Simulation summary

SrTl2SnCl6 (space group R3), neutral Sr-on-Tl antisite (site 2 of 2), 30-atom cell | HSE06 | calculated largest energy gap near the Fermi level: 1.968 eV | calculated energy gap between occupied and unoccupied states: 1.655 eV | net spin magnetisation per cell: 1 μB | highest spin magnetic moment among all atomic sites: 0.298 μB
PdPtSi (space group No. 62), neutral palladium vacancy, 24-atom supercell | rMS-RPBEl | density of electronic states g(E) within roughly 0.4 eV on either side of the Fermi level: 0.217 states/eV per atom
CoPtSc2 (space group No. 123) | r2SCAN | Sc magnetic moment: -0.18 μB | Co magnetic moment: 1.50 μB | Pt magnetic moment: 0.08 μB
GeNb2O6 (space group No. 15), titanium substitutional on niobium | the study of a defect (r²SCAN, along one configuration coordinate) | FWHM of the defect emission band at 300 K: 0.58 eV | Huang–Rhys parameter S of the defect center: 11.3
MoPt2-type Ni2V | PBEsol | density of electronic states g(E) within roughly 0.2 eV on either side of the Fermi level: 0.845 states/eV per atom | average Fermi velocity: 3.529 10⁵ m/s | free-carrier plasma energy averaged over all directions: 5.394 eV | orientationally averaged ρλ figure of merit: 6.714 10⁻¹⁶ Ω m²
Ca2Cu3Ir (space group No. 166) | r2SCAN | intensity reflection coefficient at 450 nm: 59 % | intensity reflection coefficient at 550 nm: 62 % | intensity reflection coefficient at 633 nm: 61 % | intensity reflection coefficient at 650 nm: 60 %
SnBSe3 (space group P1) | r²SCAN+rVV10 | B/G: 1.83 | compressional wave velocity: 2.89 km s⁻¹ | S-wave velocity VS: 1.62 km s⁻¹ | average elastic wave velocity vm: 1.81 km s⁻¹ | TD: 185 K | κ_min: 0.40 W/(m·K)
BiLaPdS5 (space group No. 4) | r²SCAN+rVV10 | ΔEf: -1.02 eV/atom